chalcopyrite CuInS2 in I-42d by DFT-LDA => unit cell volume (Z = 4) 321.0 Å³, volume per atom 20.06 Å³
AlBN2 in P-4m2 by DFT-LDA => unit cell volume (4 atoms) 31.60 Å³, volume per atom 7.900 Å³
TlAgOF<sub>2</sub> in Pnma, No. 62 by r2SCAN meta-GGA => unit cell volume 297.2 Å³, number of atoms in the cell 20
Ba<sub>3</sub>SrNb<sub>2</sub>O<sub>9</sub> in P-3m1, No. 164 by DFT (PBEsol) => unit cell volume 232.3 Å³, number of atoms in the cell 15, volume per atom 15.49 Å³
cubic Laves phase LuAl2 in Fd-3m by r2SCAN meta-GGA => unit cell volume 457.1 Å³, number of formula units Z 8, volume per atom 19.05 Å³
NiZn<sub>15</sub>Si<sub>16</sub>P<sub>32</sub> in P2, No. 3 by r2SCAN meta-GGA => unit cell volume 1205 Å³, number of atoms in the cell 64
Y4Pb3Si in Amm2 by r2SCAN meta-GGA => unit cell volume 436.3 Å³, number of atoms in the cell 16
SrCa<sub>2</sub>Pt in Cmcm, No. 63 by r2SCAN meta-GGA => unit cell volume (16 atoms) 528.0 Å³